DFT results

We ran PBE0 on a carbon-on-oxygen substitution paired with a hydrogen interstitial defect (C_O–H_i) in m-hafnium dioxide and found that its binding energy (positive if they attract) (C_O(+2) + H_i(+1) → C_O–H_i(+3)) is 1.05 eV, its binding energy (positive if they attract) (C_O(0) + H_i(+1) → C_O–H_i(+1)) is 1.86 eV, its binding energy (positive if they attract) (C_O(-2) + H_i(+1) → C_O–H_i(-1)) is 1.93 eV and its binding energy (positive if they attract) (C_O(-2) + H_i(-1) → C_O–H_i(-3)) is -0.19 eV.
We ran r²SCAN on substitutional platinum paired with substitutional zinc (Pt_Si–Zn_Si) in elemental silicon-I and found that its binding energy (positive if they attract) (Pt_Si(+1) + Zn_Si(-1) → Pt_Si–Zn_Si(0)) is 1.68 eV and its binding energy (positive if they attract) (Pt_Si(0) + Zn_Si(-1) → Pt_Si–Zn_Si(-1)) is 1.21 eV.
When a hafnium vacancy defect paired with an oxygen vacancy defect (Vac_Hf–Vac_O) in ordered Hf0.5Zr0.5O2 (space group Pc, #7) (chemically ordered alloy) is calculated with PBE0 (remark: v_Hf–v_O(-4) may not be converged; v_Hf can rearrange into a lower defect), the binding energy (positive if they attract) (v_Hf(-4) + v_O(0) → v_Hf–v_O(-4)) is 0.26 eV.
When Zn on Ga's site next to Zr on Ga's site in β-Ga2O3 (space group C2/m) is calculated with HSE06, the binding energy (positive if they attract) (Zn_Ga(0) + Zr_Ga(+1) → Zn_Ga–Zr_Ga(+1)) is 0.18 eV and the binding energy (positive if they attract) (Zn_Ga(-1) + Zr_Ga(+1) → Zn_Ga–Zr_Ga(0)) is 0.56 eV.
When a calcium-on-gallium substitution paired with a fluorine interstitial defect (Ca_Ga–F_i) in hexagonal gallium(III) nitride is calculated with r²SCAN (remark: Ca_Ga–F_i can rearrange into a lower defect; F_i can rearrange into a lower defect), the binding energy (positive if they attract) (Ca_Ga(-1) + F_i(0) → Ca_Ga–F_i(-1)) is 0.98 eV and the binding energy (positive if they attract) (Ca_Ga(-1) + F_i(-1) → Ca_Ga–F_i(-2)) is 0.26 eV.
When a molybdenum vacancy defect paired with a sulfur vacancy defect (Vac_Mo–Vac_S) in 2H-molybdenum(IV) sulfide is calculated with HSE06 (remark: v_Mo–v_S(-3) may not be converged; v_Mo(-3) may not be converged), the binding energy (positive if they attract) (Fermi level at the conduction band's bottom) is 1.53 eV.
When an aluminum-on-silicon substitution paired with a sodium interstitial defect (Al_Si–Na_i) in quartz (silicon dioxide) (space group P3221, #154) is calculated with PBE0 (remark: the host may rearrange around Al_Si–Na_i(-2); some electrons of Al_Si–Na_i(-2) may be the host's own; the host may rearrange around Na_i(-1)), the binding energy (positive if they attract) (Al_Si(-1) + Na_i(-1) → Al_Si–Na_i(-2)) is -0.27 eV.
We ran r²SCAN on a nitrogen-on-arsenic substitution paired with a nitrogen-on-arsenic substitution (N_As–N_As) in ZB gallium(III) arsenide and found that its binding energy (positive if they attract) (N_As(0) + N_As(0) → N_As–N_As(0)) is -0.24 eV.
We ran HSE06 on N on P's site next to a vacancy of In in zinc-blende InP (space group F-43m) (remark: N_P–v_In(0) can rearrange into a lower defect; the host may rearrange around N_P–v_In(0); N_P–v_In can rearrange into a lower defect; v_In(0) can rearrange into a lower defect; the host may rearrange around v_In(0); v_In can rearrange into a lower defect) and found that its binding energy (positive if they attract) (between neutral defects) is 0.17 eV.
When a germanium-on-silicon substitution paired with a magnesium-on-silicon substitution (Ge_Si–Mg_Si) in β-trisilicon tetranitride (space group P63/m, #176) is calculated with HSE06 (remark: Ge_Si–Mg_Si(-2) is lower with its parts further apart), the binding energy (positive if they attract) (Ge_Si(0) + Mg_Si(-2) → Ge_Si–Mg_Si(-2)) is -0.10 eV.
When F on O's site next to F on O's site in α-SnO (space group P4/nmm) is calculated with r²SCAN, the binding energy (positive if they attract) (F_O(+1) + F_O(+1) → F_O–F_O(+2)) is -0.16 eV.